We ran PET-MAD-S 1.6 (machine-learned potential) on Tl2AsBi (I-42d) and found that its cell volume (Z = 4) is 566.5 Å³.
When Sc4FeMn3Cu4Lu4O20 (P1) is calculated with r2SCAN+U, the cell volume V is 449.6 Å³, the number of atoms in the cell is 36 and the volume per atom is 12.49 Å³.
When W4Ti (R-3m) is calculated with TM, the unit cell volume (hexagonal axes) is 236.7 Å³, the number of atoms in the cell is 15 and the volume per atom is 15.78 Å³.
When silver phosphate (R3m) is calculated with r²SCAN, the volume of the conventional unit cell (hexagonal axes) is 339.4 Å³ and the number of atoms in the cell is 24.
When thallium(I) oxide (P-4m2) is calculated with rev-vdW-DF2, the unit cell volume (Z = 4) is 300.7 Å³.
We ran r2SCAN+U+rVV10 on Mn2PbCl6 (P-31m) and found that its unit cell volume (Z = 1) is 228.3 Å³ and its volume per atom is 25.37 Å³.
When BiSnIn3 (P21/m) is calculated with r²SCAN, the cell volume V is 288.2 Å³ and the number of atoms in the cell is 10.
We ran BEEF-vdW on wurtz-kesterite SnZnLi2Se4 and found that its cell volume V is 413.9 Å³ and its number of atoms in the cell is 16.
We ran r²SCAN on ScBaSiF (P4/nmm) and found that its volume of the unit cell (Z = 2) is 201.2 Å³ and its volume per atom is 25.16 Å³.
When monoclinic barium magnesium disilicate is calculated with r2SCAN+rVV10, the cell volume (Z = 4) is 706.6 Å³.
When Rh5NbP (P4/mmm) is calculated with r²SCAN, the unit cell volume is 99.82 Å³, the number of atoms in the cell is 7 and the volume per atom is 14.26 Å³.
When OsY6O12 (R-3) is calculated with optPBE-vdW, the unit cell volume (hexagonal axes) is 786.1 Å³ and the number of formula units Z is 3.
When SrCu2O3 (Cmmm) is calculated with r2SCAN+U, the cell volume V is 158.6 Å³, the number of formula units Z is 2 and the volume per atom is 13.22 Å³.
We ran PET-OMat-S (machine-learned potential) on SnIn7Au2 (P1) and found that its volume of the conventional unit cell is 260.1 Å³, its number of formula units Z is 1 and its volume per atom is 26.01 Å³.
When NbTaSe5 (I4mm) is calculated with PBE, the unit cell volume is 560.2 Å³ and the number of formula units Z is 2.
We ran r²SCAN on Co2Mo2Zr3Si2 (P4/nmm) and found that its unit cell volume (Z = 2) is 290.2 Å³ and its volume per atom is 16.12 Å³.
When TaGa2AsO8 (Cmmm) is calculated with SevenNet-l3i5 (machine-learned potential), the volume of the conventional unit cell is 256.4 Å³ and the number of formula units Z is 2.
When CuZrGe (P4/nmm) is calculated with MS2, the cell volume V is 96.04 Å³ and the number of atoms in the cell is 6.
When SbNO (Cc) is calculated with PBE0, the conventional cell volume is 249.7 Å³ and the number of formula units Z is 4.
When VWO4 (Cmmm) is calculated with WC, the volume of the unit cell (12 atoms) is 125.9 Å³.
When Be3B3C3N (P63/mmc) is calculated with r²SCAN, the unit-cell volume is 158.8 Å³ and the number of formula units Z is 2.
When Ga8SbBr8Cl7 (P1) is calculated with rev-vdW-DF2, the volume of the unit cell is 713.0 Å³, the number of atoms in the cell is 24 and the volume per atom is 29.71 Å³.
When Ti2AlLa4KO12 (P4/mmm) is calculated with B3LYP, the volume of the conventional unit cell (20 atoms) is 293.2 Å³.
When B2 NiMn is calculated with PET-OMat-S (machine-learned potential), the cell volume is 24.71 Å³ and the number of formula units Z is 1.